{"compound": "Ba2GeTe3", "space_group": "C2/c, #15", "method": "r2SCAN+rVV10", "m*_DOS (electrons) [m_e]": 0.72, "effective conduction band density of states (300 K) [per cm³]": 1.5e+19, "energy distance from the lowest conduction band to the next [eV]": 0.10, "effective mass (holes) [m_e]": 1.6, "hole DOS effective mass [m_e]": 3.2, "valence-band effective DOS at 300 K [per cm³]": 1.5e+20}
{"compound": "YCaF5", "space_group": "Pnma, #62", "method": "the learned potential PET-MAD, at its own relaxed structure and not DFT's", "volume after relaxation with a machine learning potential [A^3/atom]": 13.13, "ML-potential energy of formation for structures optimised with the same potential [eV per atom]": -4.329, "energy relative to competing phases from a machine-learning potential at its own optimized geometries [meV/atom]": 71}
{"compound": "MoS2", "system": "Ni interstitial migration, bulk 2H, neutral charge state", "method": "RPA+ on r2SCAN's orbitals", "remark": "this method missed its lab check", "diffusion barrier in the (0 0 1) plane [eV]": 1.04}
{"compound": "CuMg2Ca2P3", "space_group": "P6_3/mmc, #194", "method": "DFT-HSE06", "theoretical Eg^dir [eV]": 2.27, "theoretical E_gap with SO coupling [eV]": 1.12}
{"compound": "ordered PtS1.5Se0.25Te0.25", "space_group": "P3m1, #156", "method": "BEEF-vdW", "electronic density of states near the Fermi level (within about 0.4 eV) [states/eV per atom]": 0.213}
{"compound": "SiBr4", "space_group": "I-42m, #121", "method": "rev-vdW-DF2", "lowest optical phonon frequency at Γ (imaginary shown as negative) [cm⁻¹]": 40.26}
{"compound": "Pd4Ba3Si4", "space_group": "Immm, #71", "method": "DFT-r2SCAN", "smallest silicon–silicon separation d_min [Å]": 2.34, "shortest Pd–Si distance [Å]": 2.47, "shortest Ba–Pd distance [Å]": 3.34, "shortest Ba–Si distance [Å]": 3.36}
{"compound": "SbP", "space_group": "C2/m", "method": "r2SCAN+rVV10", "remark": "metallic, and in good metals electrons carry most of the heat", "ratio of bulk to shear moduli (K/G)": 1.74, "longitudinal wave speed cL [km s⁻¹]": 3.62, "transverse speed of sound [km s⁻¹]": 2.07, "Debye sound velocity vD [km s⁻¹]": 2.30, "Debye temperature TD [K]": 228, "κph,min [W m-1 K-1]": 0.48}
{"compound": "HgLi2Br4", "space_group": "I-42m, #121", "system": "under 1 GPa pressure", "method": "DFT-r2SCAN", "lowest optical phonon frequency at Γ (imaginary shown as negative) [cm⁻¹]": 43.31, "average ε∞": 3.480, "polarization-averaged long-wavelength refractive index": 1.865, "double refraction (ne − no)": -0.011}
{"compound": "TaMnCa2O6", "space_group": "P-1, #2", "method": "DFT-r2SCAN", "modulus of elasticity in shear [GPa]": 87, "elastic modulus [GPa]": 222}
{"compound": "ordered GaSe0.75S0.25", "space_group": "C2/m, #12", "system": "two-dimensional structure, 3L", "method": "r2SCAN+rVV10", "cleavage energy [J/m²]": 0.26}
{"compound": "In2CaF8", "space_group": "C2/m, #12", "system": "free carriers (electrons)", "method": "HSE06 + SOC", "absolute Seebeck coefficient S(T = 600 K) at doping level N = 1e+18 cm⁻³ [μV/K]": -512, "absolute Seebeck coefficient S(T = 600 K) at doping level N = 1e+19 cm⁻³ [μV/K]": -316, "absolute Seebeck coefficient S(T = 600 K) at doping level N = 1e+20 cm⁻³ [μV/K]": -138}
{"compound": "SnTi5N", "space_group": "Immm, #71", "method": "DFT-r2SCAN", "heat of formation [eV per atom]": -0.71}
{"compound": "VInKCl6", "space_group": "P-31c, #163", "method": "r2SCAN+U+rVV10", "Curie–Weiss temperature [K]": -21}
{"compound": "K2LiScI2Br4", "space_group": "I4/m", "method": "DFT (LDA)", "remark": "doubtful: it includes the strain energy of another functional's geometry", "alloy formation enthalpy from the I4/m parent compounds K2LiScBr6 and K2LiScI6 [meV/atom]": -3.396}
{"compound": "TiFeMgO4", "space_group": "P4_122, #91", "method": "r2SCAN+U", "spacing between the uppermost valence band and the next one of like spin [eV]": 0.00}